Q: What does r2SCAN give for orthorhombic B<sub>4</sub>Mo<sub>2</sub>TaV (Amm2)?
A: The principal component of the electric field gradient at the tantalum site is -3.41 ×10²¹ V/m², the η of the EFG at Ta is 0.68, the magnitude of C<sub>Q</sub>(Ta) is 261 MHz, the position of the highest-frequency peak in the tantalum NQR spectrum is 53.2 MHz, the principal component of the electric field gradient at the vanadium site is -0.54 ×10²¹ V/m² and the η of the EFG at V is 0.28.

Q: What does r2SCAN give for hexagonal C<sub>2</sub>InSTa<sub>4</sub> (P-6m2)?
A: The principal component of the electric field gradient at the sulfur site is 4.81 ×10²¹ V/m², the η of the EFG at S is 0.00, the magnitude of C<sub>Q</sub>(S) is 8.07 MHz and the position of the highest-frequency peak in the sulfur NQR spectrum is 4.04 MHz.

Q: What does r2SCAN give for YPd15Sn4 (P4/mmm)?
A: The principal component of the electric field gradient at the yttrium site is 0.46 ×10²¹ V/m² and the η of the EFG at Y is 0.00.

Task: estimate the r2SCAN result for ilmenite-type calcium tin oxide.
Answer: principal component of the electric field gradient at the oxygen site -5.70 ×10²¹ V/m², η of the EFG at O 1, magnitude of C<sub>Q</sub>(O) 3.53 MHz and position of the highest-frequency peak in the oxygen NQR spectrum 0.934 MHz

Task: estimate the r2SCAN result for orthorhombic Al<sub>4</sub>Au<sub>2</sub>Y (Pnma).
Answer: principal component of the electric field gradient at the yttrium site 5.01 ×10²¹ V/m² and η of the EFG at Y 0.23

Q: What does r2SCAN give for orthorhombic B<sub>6</sub>TaV<sub>4</sub> (Cmmm)?
A: The principal component of the electric field gradient at the tantalum site is 6.61 ×10²¹ V/m², the η of the EFG at Ta is 0.82, the magnitude of C<sub>Q</sub>(Ta) is 506 MHz and the position of the highest-frequency peak in the tantalum NQR spectrum is 101 MHz.

Q: What does r2SCAN+U+rVV10 give for triclinic F<sub>8</sub>Pb<sub>2</sub>W (P-1)?
A: The principal component of the electric field gradient at the lead site is -21.2 ×10²¹ V/m², the η of the EFG at Pb is 0.73, the principal component of the electric field gradient at the tungsten site is -20.8 ×10²¹ V/m² and the η of the EFG at W is 0.30.

Task: estimate the r2SCAN result for NbCoNiPt (Pmmm).
Answer: principal component of the electric field gradient at the niobium site 1.59 ×10²¹ V/m², η of the EFG at Nb 0.66, magnitude of C<sub>Q</sub>(Nb) 12.3 MHz, position of the highest-frequency peak in the niobium NQR spectrum 1.98 MHz and principal component of the electric field gradient at the cobalt site 2.27 ×10²¹ V/m²

Task: estimate the r2SCAN+rVV10 result for monoclinic Br<sub>6</sub>PbPd (C2/c).
Answer: principal component of the electric field gradient at the lead site 11.3 ×10²¹ V/m² and η of the EFG at Pb 0.09

Q: What does r2SCAN+rVV10 give for K3Np3HfS8 (R-3m)?
A: The principal component of the electric field gradient at the potassium site is -1.85 ×10²¹ V/m², the η of the EFG at K is 0.09, the magnitude of C<sub>Q</sub>(K) is 2.70 MHz, the position of the highest-frequency peak in the potassium NQR spectrum is 1.35 MHz, the principal component of the electric field gradient at the hafnium site is 1.73 ×10²¹ V/m² and the η of the EFG at Hf is 0.00.

Task: estimate the r2SCAN result for monoclinic Ga<sub>2</sub>Pd<sub>8</sub>Se (C2/m).
Answer: principal component of the electric field gradient at the gallium site 0.99 ×10²¹ V/m², η of the EFG at Ga 0.60, magnitude of C<sub>Q</sub>(Ga) 4.08 MHz, position of the highest-frequency peak in the gallium NQR spectrum 2.16 MHz, principal component of the electric field gradient at the selenium site -3.41 ×10²¹ V/m² and η of the EFG at Se 0.78

Task: estimate the r2SCAN result for monoclinic Mg<sub>2</sub>Pd<sub>8</sub>V (C2/m).
Answer: principal component of the electric field gradient at the magnesium site -0.42 ×10²¹ V/m², η of the EFG at Mg 0.28, magnitude of C<sub>Q</sub>(Mg) 2.03 MHz, position of the highest-frequency peak in the magnesium NQR spectrum 0.599 MHz, principal component of the electric field gradient at the vanadium site 1.56 ×10²¹ V/m² and η of the EFG at V 0.67